DFT results

## La2Pd2Cu in Immm
DFT (r2SCAN) results
volume: 22.3 Å³ per atom

## CaY2O4 in Cmcm
DFT (r2SCAN) results
electron density of states mass: 0.91 m_e
effective density of conduction states at 300 K: 2.2e+19 per cm³
distance to the next conduction band: 0.19 eV
hole mass: 1.9 m_e
hole density of states mass: 5.3 m_e
effective density of valence states at 300 K: 3.1e+20 per cm³

## Mn2IBrCl2 in R3m
r²SCAN+U+rVV10 results
computed band gap: 2.44 eV

## AgZn2InTe4 in I-42m, Zn vacancy (V_Zn)
r²SCAN+rVV10 with HSE06 band edges results
transition level above valence band (0/-1): 0.12 eV
transition level below conduction band (0/-1): 1.41 eV
transition level above valence band (-1/-2): 0.28 eV
transition level below conduction band (-1/-2): 1.25 eV

## La8ScIn2 in Immm
DFT (r2SCAN) results
quadrupole coupling size (In): 87.6 MHz
highest NQR line (In): 14.6 MHz

## LaY2Au6 in Immm
DFT (r2SCAN) results
mean Bader charge (La): 1.67 e
mean Bader charge (Y): 1.82 e
mean Bader charge (Au): -0.89 e

## AgAu4Zn3 in I4/mmm
DFT (r2SCAN) results
interband ε2 (0.5 eV): 108
interband ε2 (0.75 eV): 72
interband ε2 (1 eV): 19
interband ε2 (1.25 eV): 9.6
interband ε2 (1.5 eV): 7.5
interband ε2 (2 eV): 8.3

## CaMgPt2Al in I-4m2
r²SCAN+SOC results
density of states within about 0.2 eV of the Fermi level: 0.366 states/eV per atom

## Gd3CuGeS7 in P63
DFT (r2SCAN) results
computed least direct gap slope with log volume: -1.07 eV
log moment slope with log volume: 0.01
hydrostatic bulk modulus: 67.2 GPa

## Mg3Rh3Ge in R-3m
DFT (r2SCAN) results
interband ε2 (0.5 eV): 17
interband ε2 (0.75 eV): 15
interband ε2 (1 eV): 30
interband ε2 (1.25 eV): 38
interband ε2 (1.5 eV): 26
interband ε2 (2 eV): 25

## LaNi2In in Pmma
DFT (r2SCAN) results
density of states within about 0.4 eV of the Fermi level: 0.630 states/eV per atom

## PbCdZnO4 in Imma
r²SCAN shifted to the HSE06 gap results
refractive index at 589 nm (along a): 2.57
refractive index at 589 nm (along b): 2.39
refractive index at 589 nm (along c): 2.49

## GaTaBr6 in C2/m
r²SCAN+rVV10 shifted to the HSE06 gap results
refractive index at long wavelengths: 2.69
electronic permittivity: 7.23
birefringence at long wavelengths: 1.138
birefringence at 589 nm: 1.671
onset of direct absorption at 1 per μm: 1.28 eV
computed onset above band gap: 0.06 eV

## Sr10FeRu4O20 in I4/m
r²SCAN+U results
mean on site force constant (Sr): 105 N/m
mean on site force constant (Fe): 241 N/m
mean on site force constant (Ru): 509 N/m
mean on site force constant (O): 155 N/m

## MgCd3ZnS3Se2 in P1, P1 ordered phase, 47% dissimilar pairs
DFT (r2SCAN) results
volume: 24.8 Å³ per atom

## C10H16N2S4 in P-1
r²SCAN+rVV10 results
electrons per atom (filled shells, C 2p): 2.8
band centre from the valence band top (filled shells, C 2p): -5.39 eV
electrons per atom (filled shells, H 1s): 0.7
band centre from the valence band top (filled shells, H 1s): -5.74 eV
electrons per atom (filled shells, N 2p): 3.2
band centre from the valence band top (filled shells, N 2p): -5.73 eV

## ZnScInTe3 in Cmcm
r²SCAN+rVV10 results
gap slope with pressure: -119 meV/GPa
computed gap slope with log volume: 3.48 eV
computed least direct gap slope with log volume: 2.41 eV
hydrostatic bulk modulus: 29.2 GPa

## Cd4MnFe4Al6S20 in I-42m
DFT (r2SCAN) results
density: 3.28 g/cm³
energy above competing phases: 39 meV/atom
cohesive energy: 3.98 eV/atom

## KNbTe2 in P21/m
r²SCAN+rVV10 results
volume: 28.1 Å³ per atom

## wurtzite aluminum nitride in P63mc, substitutional Hf on the Al site (Hf_Al)
DD-RSH-CAM results
remark: further charges may be stable
zero phonon line (hole capture at charge 0): 5.62 eV
relaxation energy (hole capture at charge 0): 1.00 eV
mean phonon energy (hole capture at charge 0): 74 meV
lower bound on the Huang Rhys factor (hole capture at charge 0): 13.4
classical barrier to nonradiative capture (hole capture at charge 0): 5.37 eV
emission peak if radiative (hole capture at charge 0): 4.63 eV

## Ba2Y2O5 in C2/m, Mn on Y's site
r²SCAN with HSE06 band edges results
remark: further charges may be stable
unpaired electrons (charge +2): 2
unpaired electrons (charge +1): 3
unpaired electrons (charge 0): 4
unpaired electrons (charge -1): 5

## LaMg2P2 in P-3m1
DFT (r2SCAN) results
electrons per atom (filled shells, La 5d): 2.3
electrons per atom (filled shells, La 4f): 0.2
band centre from the Fermi level (filled shells, La 4f): -2.61 eV
electrons per atom (filled shells, P 3p): 4.5
band centre from the Fermi level (filled shells, P 3p): -3.65 eV

## HgPbF6 in R-3
DFT (r2SCAN) results
remark: doubtful: two programs disagree under PBEsol
volume: 16.0 Å³ per atom

## Pd3CuSn2 in P4/mmm
HSE12s results
volume: 16.6 Å³ per atom